Calculated properties

r2SCAN run on Mg16IrAl12 (Cm) finished: unit-cell volume (58 atoms) = 1114 Å³, volume per atom = 19.20 Å³
GFN1-xTB (tight binding) run on SbB3P3As (Cm) finished: unit-cell volume = 248.2 Å³, number of atoms in the cell = 16, volume per atom = 15.51 Å³
r2SCAN run on KTcTlH9 (R3) finished: unit-cell volume (hexagonal axes) = 518.0 Å³, number of formula units Z = 3, volume per atom = 14.39 Å³
PBEsol run on HfWN2 (P-6m2) finished: unit-cell volume = 43.09 Å³, number of atoms in the cell = 4
HSE06+D3 run on V2Se3SH2 (R3m) finished: unit-cell volume (hexagonal axes, 48 atoms) = 692.6 Å³, volume per atom = 14.43 Å³
SevenNet-0 (machine-learned potential) run on ZnSnWO6 (P-31c) finished: unit-cell volume = 209.9 Å³, number of formula units Z = 2, volume per atom = 11.66 Å³
r2SCAN run on Sc4Zr2Sn3N3 (C2/c) finished: unit-cell volume (48 atoms) = 820.3 Å³
PBEsol run on PbGeP2 (I-42d) finished: unit-cell volume (Z = 4) = 367.3 Å³
PBE+U run on RbGd2Au3Te5 (Cmcm) finished: unit-cell volume = 1502 Å³, number of atoms in the cell = 44
LDA run on ordered AgInSe0.5S0.5Te (P1) finished: unit-cell volume (8 atoms) = 222.8 Å³, volume per atom = 27.86 Å³
PET-OMAD-S (machine-learned potential) run on Lu2ZnIn (P4/mmm) finished: unit-cell volume (Z = 1) = 88.53 Å³
r2SCAN run on ZrCr3Al2C2 (P3m1) finished: unit-cell volume = 98.81 Å³, number of formula units Z = 1
PBEsol run on KCr4S8 (P-6m2) finished: unit-cell volume (Z = 1) = 264.7 Å³, volume per atom = 20.36 Å³
r2SCAN run on In2Ga3As5 (I-4m2) finished: unit-cell volume = 499.3 Å³, number of formula units Z = 2
r2SCAN+D4 run on GeTeSe (P21/c) finished: unit-cell volume (Z = 4) = 380.0 Å³
LDA run on hexagonal diamond (C) finished: unit-cell volume (4 atoms) = 22.10 Å³
r2SCAN+U run on Pb2Fe5O9 (Cm) finished: unit-cell volume (32 atoms) = 458.2 Å³
GAM run on Y4CoRhPd (P2/m) finished: unit-cell volume (Z = 2) = 325.8 Å³
r2SCAN run on TbRhSb (Pnma) finished: unit-cell volume (Z = 4) = 255.0 Å³
r2SCAN+U run on NiThO3 (Pnma) finished: unit-cell volume = 243.0 Å³, number of formula units Z = 4
MACE-MPA-0 (machine-learned potential) run on Cu5As2O10 (P-1) finished: unit-cell volume (Z = 1) = 209.2 Å³, volume per atom = 12.30 Å³
r2SCAN0 run on InCu3S2 (C2/m) finished: unit-cell volume = 439.0 Å³, number of atoms in the cell = 24
HSE06 run on Pd9AlIn2 (Immm) finished: unit-cell volume (Z = 2) = 373.2 Å³
r2SCAN run on Pb2GeS4 (P21/c) finished: unit-cell volume = 744.0 Å³, number of formula units Z = 4
MACE-MPA-0 (machine-learned potential) run on Na2Bi2S3O (Imm2) finished: unit-cell volume = 351.4 Å³, number of atoms in the cell = 16
r2SCAN run on Na2LiTiCl6 (P-3m1) finished: unit-cell volume = 255.9 Å³, number of atoms in the cell = 10
PBE run on TbPt2Ge (Pnma) finished: unit-cell volume = 298.6 Å³, number of formula units Z = 4, volume per atom = 18.66 Å³
PBE+U run on GdSmFe4Co13 (R3m) finished: unit-cell volume (hexagonal axes) = 741.6 Å³, number of atoms in the cell = 57
r2SCAN run on Ba2MgS3 (P-3m1) finished: unit-cell volume (Z = 1) = 163.9 Å³
r2SCAN run on KMgVO4 (I-4) finished: unit-cell volume = 242.5 Å³, number of atoms in the cell = 14, volume per atom = 17.32 Å³
mBEEF run on Rh2In2Sn (P-3m1) finished: unit-cell volume (5 atoms) = 94.50 Å³
r2SCAN run on La2PtGe (Amm2) finished: unit-cell volume = 211.8 Å³, number of atoms in the cell = 8